Computed values

Mg2TiO4 in P4122; r²SCAN; largest Pockels coefficient: 0.34 pm/V; largest n3r: 2.50 pm/V; largest n3r over the permittivity along the field: 0.19 pm/V
O9Si3SrTi in P-6c2; r²SCAN; largest Pockels coefficient: 1.47 pm/V; largest n3r: 7.68 pm/V; largest n3r over the permittivity along the field: 0.75 pm/V
Y2CuAuO4 in P-6m2; r²SCAN; largest Pockels coefficient: 0.21 pm/V; largest n3r: 2.38 pm/V; largest n3r over the permittivity along the field: 0.21 pm/V
alpha-B2O3 in P3121; r²SCAN; largest Pockels coefficient: 1.10 pm/V; largest n3r: 4.91 pm/V; largest n3r over the permittivity along the field: 0.99 pm/V
ClNbO8Pb2Se2 in P2_1; r²SCAN; largest Pockels coefficient: 7.32 pm/V; largest n3r: 72.3 pm/V; largest n3r over the permittivity along the field: 2.50 pm/V
ZnGa2TeS3 in P1; r²SCAN; largest Pockels coefficient: 5.40 pm/V; largest n3r: 85.3 pm/V; largest n3r over the permittivity along the field: 8.70 pm/V
IrAsTe in P213; r²SCAN; largest Pockels coefficient: 0.52 pm/V; largest n3r: 36.4 pm/V; largest n3r over the permittivity along the field: 1.68 pm/V; refractive index: 4.13
AlGaSe6Zn3 in R3; r²SCAN; largest Pockels coefficient: 3.51 pm/V; largest n3r: 54.6 pm/V; largest n3r over the permittivity along the field: 5.64 pm/V
La2WO6 in Pmn21; r²SCAN; largest Pockels coefficient: 1.13 pm/V; largest n3r: 10.2 pm/V; largest n3r over the permittivity along the field: 0.41 pm/V
ordered W0.5Mo0.5Te2 in Cmm2; r²SCAN and r²SCAN+rVV10; largest Pockels coefficient: 0.69 pm/V; largest n3r: 18.9 pm/V; largest n3r over the permittivity along the field: 1.59 pm/V
Cu3NbS2Te2 in Cmm2; r²SCAN; largest Pockels coefficient: 1.84 pm/V; largest n3r: 39.8 pm/V; largest n3r over the permittivity along the field: 4.59 pm/V
F5GeSb in P1; r²SCAN and r²SCAN+rVV10; largest Pockels coefficient: 9.27 pm/V; largest n3r: 42.6 pm/V; largest n3r over the permittivity along the field: 5.32 pm/V